Computed values

Within r2SCAN+SOC, orthorhombic Zn$_2$CuGe in Pmm2 is found to have a volume of 14.7 Å³ per atom. Within r²SCAN, a monoclinic praseodymium aluminum borate(11-1) slab (terminated by 2 O, with O, Al, O and B$_3$O$_2$ beneath, from the bulk band edges) (remark: 4f levels left out) is found to have a surface ionization energy of 7.49 eV. Within r²SCAN, a tetragonal Os$_2$GdSi$_2$(100) slab in I4/mmm (4.1 Å thick film) is found to have a work function of 4.48 eV. triclinic C$_9$H$_{10}$N$_2$O$_5$ in P-1 was studied in r2SCAN+rVV10, where its elastic constant (C24) equals 0.2 GPa, its elastic constant (C25) equals 0.7 GPa, its elastic constant (C26) equals -3.5 GPa, its elastic constant (C34) equals -15.4 GPa, its elastic constant (C35) equals -4.4 GPa and its elastic constant (C36) equals 1.6 GPa. Within r²SCAN, a trigonal Al$_3$CuCo(11-20) slab in P3m1 (spin polarization neglected) is found to have a work function of 4.75 eV. Within r²SCAN, Y4TiN5 in I4 is found to have a formation energy of -1.87 eV per atom. hexagonal Al$_5$C$_3$N(0001) on top of cubic CaS(100) was studied in r2SCAN+rVV10, where its work of separation equals 0.618 J/m², its shortest distance across equals 2.49 Å and its interface dipole equals 0.676 eV. cubic Ba$_4$KB$_3$N$_6$ in Im-3m was studied in r²SCAN, where its volume equals 18.6 Å³ per atom. Within r2SCAN+U shifted to the HSE06 gap, Ta2VO6 in P42/mnm is found to have a refractive index at 589 nm (across c) of 2.63 and a refractive index at 589 nm (along c) of 3.17. monoclinic Li$_2$MnVP$_2$O$_8$ in P2$_1$/m was studied in r2SCAN+U shifted to the HSE06 gap, where its refractive index at long wavelengths equals 1.69, its electronic permittivity equals 2.87, its refractive index at 589 nm equals 1.71, its birefringence at long wavelengths equals 0.019, its birefringence at 589 nm equals 0.019 and its Abbe number equals 59. trigonal SrBa$_2$Te$_3$ in P-3m1 was studied in r2SCAN+SOC, where its undoped conductivity over relaxation time (900 K) equals 0.00022 ×10¹⁸ per Ω m s. Within r²SCAN, Sc substituting for Zr in MgZr2As2 in P4/mbm (1 in 12) is found to have a substitution energy of -0.42 eV. Within r²SCAN, tetragonal Pt$_2$CoW in I4/mmm is found to have a sizes of spin moments (with spin-orbit coupling, Co) of 1.70 μB. Within r²SCAN, orthorhombic AuAgCa$_4$N$_2$ in Amm2 is found to have an elastic constant (C11) of 123 GPa, an elastic constant (C12) of 30.3 GPa, an elastic constant (C13) of 41.6 GPa, an elastic constant (C22) of 117 GPa, an elastic constant (C23) of 30.9 GPa and an elastic constant (C33) of 99.8 GPa. Within AMSET without the carriers' screening of phonons (r2SCAN's bands fitted to HSE06's, with spin-orbit coupling), tetragonal In$_5$NaTe$_8$ in I-4m2 (temperature: 600, bands: hse06, carriers: holes, doping: 19) is found to have a Seebeck coefficient with 10¹⁹ holes per cm³ at 600 K by AMSET of 414 μV/K, a peak power factor with holes at 600 K by AMSET of 3.8 μW/(cm K²), a peak power factor with holes at 600 K by AMSET along the best axis of 4.8 μW/(cm K²), a ratio of the best axis's peak power factor with holes at 600 K by AMSET to the worst axis's at that doping of 2.9 and a peak figure of merit with holes at 600 K for an assumed lattice of 0.20. orthorhombic Zn$_7$S$_6$Te in Imm2 was studied in HSE, where its calculated band gap equals 1.95 eV.